1. HfPt2Ge3 [Pm]: HSE03 unit cell volume 114.5 Å³, number of atoms in the cell 6
2. orthorhombic SnCl2 [Pnma]: r2SCAN unit cell volume (Z = 4) 334.6 Å³, volume per atom 27.88 Å³
3. Rb2CdPb [Cmcm]: PBEsol unit cell volume (Z = 4) 663.4 Å³
4. monoclinic Sn₃VO₅ [P2₁/c]: r2SCAN+U+rVV10 unit cell volume (Z = 8) 1158 Å³, volume per atom 16.09 Å³
5. trigonal CuInO [P3̄]: r2SCAN unit cell volume (72 atoms) 977.0 Å³
6. trigonal La₃GeTe₂ [P3̄m1]: PBEsol unit cell volume 190.7 Å³, number of formula units Z 1, volume per atom 31.78 Å³
7. hexagonal Ti₃NiRh₂Ga₃ [P6̄2m]: r2SCAN unit cell volume (Z = 1) 130.0 Å³
8. Ta4SiC2P [P-6m2]: PET-OMat-S (machine-learned potential) unit cell volume 109.9 Å³, number of formula units Z 1